CdZnSSe (P3m1) by PBEsol -> unit cell volume 95.27 Å³, number of formula units Z 1, volume per atom 23.82 Å³